DFT results

Formula  Space group  System  Functional  Remark  Formation energy with Fermi level in mid gap [eV]
Ba<sub>6</sub>Sc<sub>2</sub>Al<sub>4</sub>O<sub>15</sub>  #13  point defect N<sub>O</sub>, lattice site 2e (0, 0.72, 0.25), growth environment where the defect forms most readily  r²SCAN with HSE06 band edges  further charges may be stable  1.67